Computed values

r²SCAN predicts that monoclinic Y₃Zn₄Al₇ (space group No. 12) has a conventional cell volume of 513.8 Å³ and a number of atoms in the cell of 28. GGA-PBEsol predicts that orthorhombic Zr₃SiC (space group No. 63) has a unit cell volume (20 atoms) of 336.2 Å³. GGA-PBEsol gives tetragonal WMo₂Tc₃Al (space group No. 123) a volume of the conventional unit cell of 204.8 Å³ and a number of formula units Z of 2. HSEsol gives RbYSe2 (space group R-3m) a conventional cell volume (hexagonal axes) of 356.3 Å³, a number of formula units Z of 3 and a volume per atom of 29.69 Å³. r²SCAN gives orthorhombic TbBS₃ (space group No. 33) a cell volume (Z = 4) of 385.8 Å³. MACE-MPA-0 (machine-learned potential) gives WZ InP a volume of the unit cell of 106.7 Å³, a number of formula units Z of 2 and a volume per atom of 26.68 Å³. r2SCAN+rVV10 gives monoclinic AuIn₃O₆ (space group No. 12) a unit-cell volume of 282.2 Å³ and a number of formula units Z of 2. rev-vdW-DF2 predicts that monoclinic ordered Zr₀.₅Hf₀.₅SeTe (space group No. 10) has a cell volume V (6 atoms) of 170.8 Å³. r²SCAN predicts that orthorhombic Y₃BS₆ (space group No. 36) has a cell volume V (40 atoms) of 862.0 Å³. r²SCAN predicts that FePd4Cu5 (space group P4/mmm) has a unit cell volume (10 atoms) of 129.7 Å³ and a volume per atom of 12.97 Å³. PET-OMat-S (machine-learned potential) predicts that Ta2Re3 (space group R-3m) has a unit cell volume (hexagonal axes, Z = 3) of 243.1 Å³. r2SCAN+U gives TlFeMo2O8 (space group Pnma) a volume of the unit cell of 756.0 Å³ and a number of atoms in the cell of 48. HSE06+D3 gives monoclinic TeBr₃ (space group No. 8) a volume of the conventional unit cell of 589.9 Å³, a number of atoms in the cell of 16 and a volume per atom of 36.87 Å³. AM05 predicts that cubic CaTiO₃ (space group No. 221) has a unit cell volume (Z = 1) of 56.89 Å³ and a volume per atom of 11.38 Å³. MACE-MPA-0 (machine-learned potential) gives tetragonal In₂Sc₃Ga₂As₇ (space group No. 107) a unit cell volume (Z = 2) of 598.2 Å³ and a volume per atom of 21.36 Å³. GGA-PBEsol predicts that rhombohedral YNb₃Al₈ (space group No. 160) has a volume of the unit cell (hexagonal axes, 36 atoms) of 597.5 Å³.